DFT-r2SCAN gives orthorhombic As1 Nb1 Ru1 [Pnma] a net magnetic moment of 0.00 μB/formula unit. DFT-r2SCAN predicts that tetragonal La3 Rh1 Se2 [I4/mmm] has a net magnetic moment of 0.00 μB/formula unit. r2SCAN+U gives tetragonal spinel cobalt manganite a net magnetic moment of 0.00 μB/formula unit. r2SCAN+rVV10 predicts that CrAsTe3 [P3m1] has a net magnetic moment of 0.00 μB/formula unit. DFT-r2SCAN predicts that KAg23GdAl7F48 [P1] (remark: the magnetic order is undecided) has a net magnetic moment of 7.00 μB/formula unit. r2SCAN+rVV10 predicts that BaPb2As2 [R-3m] has a net magnetic moment of 0.00 μB/formula unit. PBE0 gives C15 NbCr<sub>2</sub> a net magnetic moment of 0.00 μB/formula unit. HSEsol predicts that orthorhombic Au8 Co1 Cu1 [Cmmm] (remark: not the ground state) has a net magnetic moment of 2.56 μB/formula unit. DFT-r2SCAN predicts that rhombohedral Be1 O4 Si1 Sr1 [R3] has a net magnetic moment of 0.00 μB/formula unit. HSEsol predicts that o-Fe<sub>7</sub>C<sub>3</sub> [Pnma] has a net magnetic moment of 18.74 μB/formula unit. r2SCAN+rVV10 predicts that MnRh2Ti [Fm-3m] has a net magnetic moment of 4.92 μB/formula unit. DFT-r2SCAN predicts that rhombohedral Ba1 O12 Ru3 [R3c] (remark: the magnetic order is undecided) has a net magnetic moment of 2.00 μB/formula unit. DFT-r2SCAN predicts that tetragonal Hf5 Si4 V1 [P4/m] has a net magnetic moment of 0.00 μB/formula unit. r2SCAN+rVV10 gives orthorhombic C3 Ca3 I2 [Cmcm] a net magnetic moment of 0.00 μB/formula unit. r2SCAN+rVV10 predicts that AuNb8Se20 [C2/m] has a net magnetic moment of 1.67 μB/formula unit. r2SCAN+rVV10 predicts that monoclinic Se2 Te2 V1 Zr1 [P2/m] (remark: another spin order may be lower) has a net magnetic moment of 1.30 μB/formula unit. DFT-r2SCAN predicts that NaN3 [R-3m] has a net magnetic moment of 0.00 μB/formula unit. r2SCAN+rVV10 gives rhombohedral B1 O3 Rh1 [R-3c] a net magnetic moment of 0.00 μB/formula unit. DFT-r2SCAN gives monoclinic Ba2 Ir3 O8 [C2/m] a net magnetic moment of 0.00 μB/formula unit. DFT-r2SCAN predicts that rhombohedral Ge1 In1 Ni3 S2 [R-3m] has a net magnetic moment of 0.00 μB/formula unit. vdW-DF2 predicts that monoclinic Mg2 O8 Os1 Ru1 [P2] (remark: another spin order may be lower) has a net magnetic moment of 1.74 μB/formula unit. DFT-r2SCAN gives HgAs2S4 [C2] a net magnetic moment of 0.00 μB/formula unit. DFT-r2SCAN gives MgCuSn [F-43m] a net magnetic moment of 0.00 μB/formula unit. DFT-PBEsol predicts that tetragonal Fe3 Ni1 Pd1 Pt1 [P4mm] (remark: not the ground state) has a net magnetic moment of 9.95 μB/formula unit.